First-principles data

We ran r2SCAN on Ag3RuBr2F6 [C2/m] and found that its 4d-projected electron count per Ag site in the occupied bands is 9.9, its VBM-referenced center of mass of the occupied Ag 4d partial DOS is -2.13 eV, its 4d-projected electron count per Ru site in the occupied bands is 5.3, its VBM-referenced center of mass of the occupied Ru 4d partial DOS is -5.52 eV, its 4p-projected electron count per Br site in the occupied bands is 5.5 and its VBM-referenced center of mass of the occupied Br 4p partial DOS is -2.60 eV.

We ran r²SCAN+rVV10 on triclinic C₂₆H₁₀N₄S₄ [P1̄] and found that its 2p-projected electron count per C site in the occupied bands is 2.7, its VBM-referenced center of mass of the occupied C 2p partial DOS is -5.50 eV, its 1s-projected electron count per H site in the occupied bands is 0.7, its VBM-referenced center of mass of the occupied H 1s partial DOS is -6.67 eV, its 2p-projected electron count per N site in the occupied bands is 3.5 and its VBM-referenced center of mass of the occupied N 2p partial DOS is -4.10 eV.

We ran r2SCAN on tetragonal ZrNb₂Mn₃ [P4/mmm] and found that its 4d-projected electron count per Zr site in the occupied bands is 3.2, its occupied Zr 4d band centre relative to EF is -1.76 eV, its 4d-projected electron count per Nb site in the occupied bands is 4.4, its occupied Nb 4d band centre relative to EF is -2.29 eV, its 3d-projected electron count per Mn site in the occupied bands is 5.7 and its occupied Mn 3d band centre relative to EF is -2.34 eV.

When C14 Laves phase ScTc2 [P63/mmc] is calculated with r2SCAN, the 3d-projected electron count per Sc site in the occupied bands is 1.8, the occupied Sc 3d band centre relative to EF is -1.85 eV, the 4d-projected electron count per Tc site in the occupied bands is 6.1 and the occupied Tc 4d band centre relative to EF is -2.65 eV.

We ran r2SCAN on orthorhombic Sr₃InGaSi₂ [Imm2] and found that its 5s-projected electron count per In site in the occupied bands is 1.2, its occupied In 5s band centre relative to EF is -6.19 eV, its 5p-projected electron count per In site in the occupied bands is 2.5, its occupied In 5p band centre relative to EF is -2.65 eV, its 4s-projected electron count per Ga site in the occupied bands is 1.2 and its occupied Ga 4s band centre relative to EF is -6.91 eV.

When monoclinic FeAs₂O₆ [C2/m] is calculated with r²SCAN+U, the 3d-projected electron count per Fe site in the occupied bands is 6.1, the VBM-referenced center of mass of the occupied Fe 3d partial DOS is -3.34 eV, the 4s-projected electron count per As site in the occupied bands is 0.7, the VBM-referenced center of mass of the occupied As 4s partial DOS is -11.32 eV, the 4p-projected electron count per As site in the occupied bands is 1.2 and the VBM-referenced center of mass of the occupied As 4p partial DOS is -7.22 eV.

When rhombohedral Y₄RuPd₂ [R3̄m] is calculated with r2SCAN, the 4d-projected electron count per Y site in the occupied bands is 2.0, the occupied Y 4d band centre relative to EF is -2.02 eV, the 4d-projected electron count per Ru site in the occupied bands is 7.6, the occupied Ru 4d band centre relative to EF is -1.68 eV, the 4d-projected electron count per Pd site in the occupied bands is 9.2 and the occupied Pd 4d band centre relative to EF is -3.62 eV.

We ran r2SCAN on tetragonal ordered BaAu₂Ga₁.₅Al₀.₅ [P4̄m2] and found that its 4p-projected electron count per Ga site in the occupied bands is 2.5, its occupied Ga 4p band centre relative to EF is -2.84 eV, its 3p-projected electron count per Al site in the occupied bands is 2.4 and its occupied Al 3p band centre relative to EF is -2.91 eV.

We ran r2SCAN on triclinic Cs₂RbIF₆ [P1̄] and found that its 5p-projected electron count per Cs site in the occupied bands is 5.9, its VBM-referenced center of mass of the occupied Cs 5p partial DOS is -5.59 eV, its 4p-projected electron count per Rb site in the occupied bands is 6.0, its VBM-referenced center of mass of the occupied Rb 4p partial DOS is -8.45 eV, its 5p-projected electron count per I site in the occupied bands is 3.0 and its VBM-referenced center of mass of the occupied I 5p partial DOS is -3.69 eV.

We ran r2SCAN on tetragonal Hf₂ZrNi₄Bi₄ [I4̄2m] and found that its 5d-projected electron count per Hf site in the occupied bands is 3.1, its VBM-referenced center of mass of the occupied Hf 5d partial DOS is -2.41 eV, its 4d-projected electron count per Zr site in the occupied bands is 3.1, its VBM-referenced center of mass of the occupied Zr 4d partial DOS is -2.09 eV, its 3d-projected electron count per Ni site in the occupied bands is 8.9 and its VBM-referenced center of mass of the occupied Ni 3d partial DOS is -1.95 eV.

We ran r2SCAN on monoclinic Cu₂In₂SiS₆ [Cc] and found that its 3d-projected electron count per Cu site in the occupied bands is 9.8, its VBM-referenced center of mass of the occupied Cu 3d partial DOS is -1.23 eV, its 5s-projected electron count per In site in the occupied bands is 1.0, its VBM-referenced center of mass of the occupied In 5s partial DOS is -6.72 eV, its 5p-projected electron count per In site in the occupied bands is 1.5 and its 3p-projected electron count per Si site in the occupied bands is 2.2.

We ran r2SCAN on V4GaPN2 [P-6m2] and found that its 3p-projected electron count per P site in the occupied bands is 3.5, its occupied P 3p band centre relative to EF is -4.73 eV, its 2p-projected electron count per N site in the occupied bands is 4.1 and its occupied N 2p band centre relative to EF is -6.48 eV.

When hexagonal LaPd₂Ag₃ [P6/mmm] is calculated with r2SCAN, the 4d-projected electron count per Ag site in the occupied bands is 9.8 and the occupied Ag 4d band centre relative to EF is -5.00 eV.

When orthorhombic BaNi₅Sb₃ [Cmcm] is calculated with r2SCAN, the 5p-projected electron count per Sb site in the occupied bands is 3.9 and the occupied Sb 5p band centre relative to EF is -3.92 eV.

We ran r2SCAN on La2Pd2Ga [C2/m] and found that its 5d-projected electron count per La site in the occupied bands is 2.1, its occupied La 5d band centre relative to EF is -2.06 eV, its 4f-projected electron count per La site in the occupied bands is 0.2, its occupied La 4f band centre relative to EF is -1.90 eV, its 4d-projected electron count per Pd site in the occupied bands is 9.2 and its occupied Pd 4d band centre relative to EF is -3.34 eV.

We ran r2SCAN on C14 Laves phase BaMg₂ and found that its 5p-projected electron count per Ba site in the occupied bands is 6.0 and its occupied Ba 5p band centre relative to EF is -14.23 eV.